Task: estimate the DFT (r2SCAN) result for Y2Ta4In3C3 (space group C2/c).
Answer: E_above_hull 92 meV per atom, E_coh 6.43 eV per atom, DOS at EF 0.39 per eV per atom, unrenormalised electronic heat capacity coefficient 11.2 mJ/(mol K²), calculated density 10.25 g/cc and energy of formation including the spin-orbit interaction -0.590 eV per atom

Q: What does DFT (r2SCAN) give for Zr3Pd (space group Pm-3n, no. 223)?
A: The E_above_hull is 75 meV per atom, the E_coh is 5.59 eV per atom, the DOS at EF is 1.29 per eV per atom, the unrenormalised electronic heat capacity coefficient is 12.16 mJ/(mol K²) and the calculated density is 7.70 g/cc.